At the r2SCAN+rVV10 level, KBeCl3 [C2/m, monoclinic] shows a bulk modulus divided by modulus of rigidity of 1.88, a speed of longitudinal sound waves of 3.89 km/s, a vt of 2.17 km/s, an average sound velocity of 2.42 km/s, a Debye temperature TD of 252 K and a κph,min of 0.56 W/mK.
At the r2SCAN meta-GGA level, Ca2Au5Si2 [P4/mmm, tetragonal] (remark: metallic, and in good metals electrons carry most of the heat) shows a bulk modulus divided by modulus of rigidity of 8.32, a speed of longitudinal sound waves of 3.14 km/s, a vt of 1.01 km/s, an average sound velocity of 1.15 km/s, a Debye temperature TD of 128 K and a κph,min of 0.40 W/mK.
At the r2SCAN meta-GGA level, Hf4TaZn3 [P4/mmm, tetragonal] (remark: metallic, and in good metals electrons carry most of the heat) shows a bulk modulus divided by modulus of rigidity of 2.90, a speed of longitudinal sound waves of 3.91 km/s, a vt of 1.90 km/s, an average sound velocity of 2.13 km/s, a Debye temperature TD of 241 K and a κph,min of 0.62 W/mK.
At the r2SCAN meta-GGA level, Sr3Sc4O9 [R3, rhombohedral] shows a bulk modulus divided by modulus of rigidity of 2.12, a speed of longitudinal sound waves of 6.98 km/s, a vt of 3.76 km/s, an average sound velocity of 4.19 km/s, a Debye temperature TD of 522 K and a κph,min of 1.4 W/mK.